{"formula": "usovite-type Ba2CaCuF14V2", "xc": "HSE06", "computed energy band gap [eV]": 3.30}
{"formula": "Au2RhY", "sg": "I4/mmm", "xc": "r2SCAN", "computed energy band gap [eV]": 0.00}
{"formula": "cesium tetrafluoroarsenite", "sg": "C2", "xc": "DD-r2SCANH", "computed energy band gap [eV]": 8.91}
{"formula": "HfRu6Ti5", "sg": "Immm", "xc": "r2SCAN", "computed energy band gap [eV]": 0.00}
{"formula": "FrCuAlF6", "sg": "Imma", "xc": "HSE06", "computed energy band gap [eV]": 4.65}
{"formula": "IrMnNiTi", "sg": "P42/mmc", "case": "lattice parameters set to TiMnIrRu values", "xc": "HSE03", "computed energy band gap [eV]": 0.00}
{"formula": "Ag6Au5Pt", "sg": "C2/m", "xc": "r2SCAN", "computed energy band gap [eV]": 0.00}
{"formula": "Sc0.25Lu0.75VO4", "sg": "I41/amd", "case": "random substitutional alloy", "xc": "HSE06", "computed energy band gap [eV]": 4.38}
{"formula": "Cu3SbSe4", "sg": "I-42m", "xc": "PBEsol", "computed energy band gap [eV]": 0.00, "observed": "band gap 0.3 eV"}
{"formula": "As2CsH2O8Sc", "sg": "P-1", "xc": "HSE06", "computed energy band gap [eV]": 6.10}
{"formula": "Pr2Co3RuGe4", "sg": "P-4m2", "xc": "r2SCAN", "remark": "4f levels left out", "computed energy band gap [eV]": 0.00}
{"formula": "InSSbSn (11-20)", "sg": "R3m", "case": "film thickness 9.5 Å", "xc": "HSE06", "computed energy band gap [eV]": 1.19}
{"formula": "B7N5P2", "sg": "I-4m2", "xc": "HSE06", "computed energy band gap [eV]": 1.60}
{"formula": "CuFePdPt", "sg": "F-43m", "xc": "HSE12s", "computed energy band gap [eV]": 0.00}
{"formula": "VCu4Ru4", "sg": "I4/mmm", "xc": "HSE03", "computed energy band gap [eV]": 0.00}
{"formula": "AgF5Na4", "sg": "Immm", "xc": "HSE06", "computed energy band gap [eV]": 3.68}
{"formula": "CdPSb", "sg": "C2", "xc": "GW (G0W0@r2SCAN)", "computed energy band gap [eV]": 0.68}
{"formula": "Fe3GeN", "sg": "P-4m2", "xc": "r2SCAN", "computed energy band gap [eV]": 0.00}
{"formula": "GeLaNaO4", "sg": "P4/nmm", "xc": "HSE06", "computed energy band gap [eV]": 3.32}
{"formula": "dimagnesium silicate", "sg": "P-3m1", "xc": "DD-RSH-CAM", "computed energy band gap [eV]": 9.07, "observed": "Mg2SiO4 (forsterite, Pnma): band gap 8.4 eV (single crystal)"}
{"formula": "F6NbV", "sg": "I4/mmm", "case": "+4.5% biaxial strain parallel to (001)", "xc": "HSE06", "remark": "doubtful", "computed energy band gap [eV]": 2.27}
{"formula": "Br6NpZn", "sg": "P-31m", "xc": "HSE06", "computed energy band gap [eV]": 2.81}
{"formula": "Mg2Pb2S5Sn (11-20)", "sg": "R-3m", "case": "film thickness 3.9 Å", "xc": "TASK", "computed energy band gap [eV]": 3.30}
{"formula": "ZrSnO4", "sg": "P21/c", "xc": "WC", "computed energy band gap [eV]": 2.44}